Computed values

[r2SCAN] Sc6C2OS3 (space group C2/m): λ_dip (reflectance) = 710 nm, reflectivity at the dip = 14 %
[r2SCAN] Mg4AuGe (space group P4/mmm): λ_dip (reflectance) = 560 nm, reflectivity at the dip = 37 %
[r2SCAN] CdCu2Pr2 (space group C2/m): λ_dip (reflectance) = 440 nm, reflectivity at the dip = 43 %
[r2SCAN] AlMn2C (space group P63/mmc): λ_dip (reflectance) = 690 nm, reflectivity at the dip = 48 %
[r2SCAN] Sc4RuCu2Al (space group R-3m): λ_dip (reflectance) = 690 nm, reflectivity at the dip = 43 %
[r2SCAN] AlCu4Ca2Ge3 (space group P-4m2): λ_dip (reflectance) = 460 nm, reflectivity at the dip = 37 %
[r2SCAN] Pd6FeV (space group P4/mmm): λ_dip (reflectance) = 570 nm, reflectivity at the dip = 62 %
[r2SCAN] YMg3Al8 (space group P3m1): λ_dip (reflectance) = 530 nm, reflectivity at the dip = 72 %
[r2SCAN+rVV10] Y6BiTe5 (space group C2/m): λ_dip (reflectance) = 590 nm, reflectivity at the dip = 15 %
[r2SCAN] La2CuIn (space group Fm-3m): λ_dip (reflectance) = 650 nm, reflectivity at the dip = 52 %
[r2SCAN+rVV10] BiLa4Sb2P (space group P2/m): λ_dip (reflectance) = 580 nm, reflectivity at the dip = 32 %
[r2SCAN] Co2Ti5 (space group C2/c): λ_dip (reflectance) = 550 nm, reflectivity at the dip = 53 %